Simulation summary

LDA predicts that ScBi in Fm-3m has a volume of the conventional unit cell of 203.4 Å³, a number of formula units Z of 4 and a volume per atom of 25.42 Å³.
r2SCAN predicts that orthorhombic MgTl2O4 in Imma has a volume of the unit cell (Z = 4) of 384.2 Å³.
r2SCAN+rVV10 predicts that monoclinic AlCuSiTe4 in Pc has a conventional cell volume of 401.5 Å³, a number of atoms in the cell of 14 and a volume per atom of 28.68 Å³.
rev-vdW-DF2 predicts that tetragonal ZrCs2Br5I in I4mm has a unit-cell volume of 674.4 Å³ and a number of formula units Z of 2.
HSE12s predicts that tetragonal CuNiRhTa in I-4m2 has a unit cell volume (Z = 2) of 105.4 Å³ and a volume per atom of 13.17 Å³.
PET-OMat-S (machine-learned potential) predicts that monoclinic Sn2CuSb3 in Cc has a conventional cell volume of 786.7 Å³, a number of formula units Z of 4 and a volume per atom of 32.78 Å³.
PBEsol predicts that KMoS2 in P-1 has a volume of the conventional unit cell (Z = 4) of 304.1 Å³ and a volume per atom of 19.00 Å³.
EAM (force field) predicts that hcp Ti has a volume of the conventional unit cell (2 atoms) of 35.73 Å³ and a volume per atom of 17.86 Å³.